DFT results

| crystal | space group | theory | cell volume V [Å³] | number of formula units Z |
|---|---|---|---|---|
| cubic ZrC | - | r²SCAN | 104.6 | 4 |
| orthorhombic LaAg2In2 | Fmmm | r²SCAN | 494.1 | 4 |